B1 CdS / r2SCAN+rVV10 / conventional cell volume: 159.9 Å³ / number of formula units Z: 4 / volume per atom: 19.99 Å³
PbFCl-type LaSeF (P4/nmm) / GGA-PBE / conventional cell volume: 125.3 Å³ / number of atoms in the cell: 6
VS2 (I4/m) / r²SCAN / conventional cell volume: 481.9 Å³ / number of formula units Z: 8
Mg6S2Se3Te (Pm) / GGA-PBEsol / conventional cell volume: 311.1 Å³ / number of formula units Z: 1
LiAgNb2O6 (R3) / r²SCAN / conventional cell volume (hexagonal axes): 349.7 Å³ / number of atoms in the cell: 30 / volume per atom: 11.66 Å³
Sr2Pd3Sb (R-3m) / r²SCAN / conventional cell volume (hexagonal axes): 394.4 Å³ / number of atoms in the cell: 18
Ni2Be3 (I4/mmm) / r²SCAN / conventional cell volume: 85.30 Å³ / number of atoms in the cell: 10 / volume per atom: 8.530 Å³
delta-HfN / revTPSS / conventional cell volume (Z = 4): 91.80 Å³ / volume per atom: 11.48 Å³
NiPd7Te (Amm2) / r²SCAN / conventional cell volume: 290.0 Å³ / number of atoms in the cell: 18 / volume per atom: 16.11 Å³
Ga2Al3Sb5 (I-4m2) / MACE-MPA-0 (machine-learned potential) / conventional cell volume: 597.0 Å³ / number of formula units Z: 2
LuScHf2Ge8 (Cm) / SevenNet-0 (machine-learned potential) / conventional cell volume (Z = 2): 452.6 Å³
Sr6HfO8 (Fm-3m) / r2SCAN+rVV10 / conventional cell volume (Z = 4): 1029 Å³